Q: What does r2SCAN meta-GGA give for AlCuMgH6 in P4_2nm?
A: The net magnetic moment per formula unit is 0.00 μB.

Q: What does r2SCAN meta-GGA give for ThYN2 in P4/mmm?
A: The net magnetic moment per formula unit is 0.00 μB.